Compound, Symmetry, Theory, Bulk elastic modulus [GPa]
MnSnGeO6, "P-31c, No. 163", r²SCAN+U, 229
half-Heusler ZrPdPb, "F-43m, No. 216", DFT (r2SCAN), 119
Ni2SeS3, "P-3m1, No. 164", rVV10, 63
ScZrFeNi, "P4mm, No. 99", DFT (r2SCAN), 109
MgAg6Ga, "P4/mmm, No. 123", DFT (r2SCAN), 94
AgNbS4, "P1, No. 1", DFT (r2SCAN), 27
NbCoB2, "Pnma, No. 62", DFT (r2SCAN), 277
Sr4Pt, Cmce, r²SCAN+rVV10, 17
MnNiIrSn, Pmmm, MACE-MPA-0 (machine-learned potential), 163
Mg2Y3Al, P-3m1, DFT (PBEsol), 52
Na2Yb2Th5, "P-3m1, No. 164", r²SCAN+rVV10, 29
CsOs12Si10Sb2, P4/mmm, DFT (r2SCAN), 116